{"compound": "GeOSc", "system": "(100)-oriented film, with a thickness of about 7 Å, orientation given in the ordered crystal's own axes", "method": "r2SCAN", "calculated energy gap [eV]": 0.00}
{"compound": "gamma-BiB3O6", "space_group": "P21/c", "system": "O vacancy, site 4e at 0.19 0.53 0.32", "method": "r2SCAN with HSE06 band edges", "remark": "further charges may be stable", "(2+/0) level relative to the valence band maximum [eV]": 3.67, "(2+/0) level's depth below the conduction band minimum [eV]": 1.26}
{"compound": "tetragonal ordered Y4Sn2.5Ge0.5", "space_group": "I-4", "method": "r2SCAN", "ρλ figure of merit along the worst transport axis [×10⁻¹⁶ Ω m²]": 373}
{"compound": "anti-K2NiF4-type Ca4OSb2", "method": "PBEsol+D3(BJ)", "calculated energy gap [eV]": 0.80}
{"compound": "stannite-type Cu2GeTe4Zn", "system": "T/K = 300", "method": "r2SCAN+rVV10", "cubic anharmonicity of the forces at classical thermal amplitudes as a percentage of the harmonic term": 21, "four-phonon percentage of the total scattering rate of heat-carrying phonons": 17, "percentage contribution of tunneling to thermal conductivity": 1}
{"compound": "hexagonal WS2 (tungsten(IV) sulfide)", "space_group": "P-6m2", "system": "S vacancy defect (VS), 2g site at (0, 0, 0.4)", "method": "r2SCAN+rVV10 with HSE06 band edges", "remark": "further charges may be stable", "no. of unpaired e⁻ (charge 0)": 0.00, "no. of unpaired e⁻ (charge -1)": 1}
{"compound": "tetragonal Fr2H5Mn", "space_group": "I4mm", "method": "r2SCAN", "energy offset ΔE to the next same-spin valence band [eV]": 1.21}
{"compound": "hexagonal Ni2ScSi", "space_group": "P63/mmc", "method": "r2SCAN", "scandium 3d occupation number per atom": 1.9, "centroid of the occupied Sc 3d PDOS (EF = 0) [eV]": -2.24, "nickel 3d occupation number per atom": 8.9, "centroid of the occupied Ni 3d PDOS (EF = 0) [eV]": -2.17, "silicon 3p occupation number per atom": 3.3, "centroid of the occupied Si 3p PDOS (EF = 0) [eV]": -3.71}
{"compound": "β-K2SO4-type dirubidium tetrachlorocobaltate", "method": "r2SCAN+U+rVV10", "density of states effective mass for electrons [m0]": 5.1, "conduction-band effective DOS at 300 K [cm⁻³]": 2.9e+20, "separation between the lowest conduction band and the next one of the same spin [eV]": 0.00, "absolute energy difference between the majority- and minority-spin conduction band edges [eV]": 0.07, "hole effective mass mp* [m0]": 9.5, "hole density-of-states effective mass [m0]": 4.5}
{"compound": "Ti3Co2Cu2", "space_group": "I4/mmm", "method": "WC", "remark": "doubtful: the run may have ended in a false, metastable or unconverged electronic or spin state", "net magnetic moment μ [μB per atom]": 0.00}
{"compound": "Y3BeCrS7", "space_group": "P63", "method": "r2SCAN", "energy above hull (E_hull) [meV/atom]": 48, "cohesive energy per atom [eV atom⁻¹]": 5.24, "calculated density [g/cm3]": 3.82}
{"compound": "Heusler AlNi2Ti", "method": "r2SCAN", "ΔVZP/V_static [% of volume]": 0.51, "mean atomic volume Vat (T = 300 K) [Å³ per atom]": 12.64, "ρ(300 K) [g/cm3]": 6.31, "static bulk modulus [GPa]": 180, "bulk modulus B at 0 K [GPa]": 177, "bulk modulus B at 300 K [GPa]": 173, "experiment": "density = 6.38 g/cm³ (DO3)"}
{"compound": "cubic InMgPd2", "space_group": "Fm-3m", "method": "rVV10", "lowest zone-center optical phonon frequency (negative if imaginary) [cm-1]": 103.0}
{"compound": "cubic Ni3Te4V", "space_group": "P-43m", "method": "r2SCAN", "wavelength of the reflectance dip [nm]": 520, "reflectance at the dip [%]": 34}
{"compound": "trigonal CdCl6RhTl", "space_group": "P312", "method": "r2SCAN+rVV10 shifted to the HSE06 gap", "n(E ⊥ c) at 589 nm": 2.05, "real part of the refractive index for E ∥ c at 589 nm": 2.09}
{"compound": "Co8IrS8", "space_group": "Fm-3m", "method": "r2SCAN", "compression modulus [GPa]": 125}
{"compound": "Ba3Ag2Zn3", "space_group": "Cmcm", "method": "r2SCAN", "interband part of Im ε(ω) at a photon energy of 3 eV": 3.8, "interband part of Im ε(ω) at a photon energy of 5 eV": 3.2}
{"compound": "W(110)/HfO2(−111) (baddeleyite type) interface", "method": "r2SCAN+rVV10", "film–substrate separation [Å]": 1.56}
{"compound": "orthorhombic AgCl4KTl", "space_group": "Cmcm", "method": "r2SCAN+rVV10", "wavelength of the reflectance dip [nm]": 540, "reflectance at the dip [%]": 3}
{"compound": "rhombohedral O8SrTc2", "space_group": "R-3", "method": "r2SCAN", "energy above hull (E_hull) [meV/atom]": 0.0, "cohesive energy per atom [eV atom⁻¹]": 5.33, "calculated density [g/cm3]": 3.81}
{"compound": "trigonal GeMgO6Te", "space_group": "P-31c", "system": "O-site F (FO), atomic chemical potentials pinned by the products of host decomposition", "method": "r2SCAN with HSE06 band edges", "formation energy for EF in the middle of the band gap [eV]": 0.98}
{"compound": "C5H4O2N2", "space_group": "P21", "method": "r2SCAN+rVV10", "average Bader volume of C [Å^3]": 8.0, "average Bader volume of H [Å^3]": 4.5, "average Bader volume of O [Å^3]": 16.7, "average Bader volume of N [Å^3]": 15.0}
{"compound": "orthorhombic Fe5Ga", "space_group": "Cmmm", "system": "(100)-oriented surface, t_film = 5.9 Å", "method": "PBEsol+DMFT", "largest screened d-shell local moment in the paramagnetic phase [μB]": 2.404, "maximum equal-time d-shell moment [μB]": 2.681}
{"compound": "tetragonal CInMgSc2", "space_group": "P4/mmm", "method": "r2SCAN", "EFG Vzz (Sc) [×10²¹ V/m²]": -11.0, "EFG asymmetry parameter η at the Sc site": 0.07, "absolute value of eQV_zz/h at the scandium nucleus [MHz]": 58.6, "highest ν_NQR(Sc) [MHz]": 12.6, "EFG Vzz (Mg) [×10²¹ V/m²]": -3.15, "EFG asymmetry parameter η at the Mg site": 0.00}